Calculated properties

[GGA-PBEsol] Nb2MoIr3Co6 [Pmmm], biaxially strained by -1.2% in the (001) plane: longest Nb–neighbour distance in the first coordination sphere = 2.694 Å, lattice strain Δd/d_0 of the (001) planes = 1.129 %
[r²SCAN] fergusonite LaNbO4 [C2/c], -2.4% biaxial strain in the (001) plane: longest Nb–neighbour distance in the first coordination sphere = 1.933 Å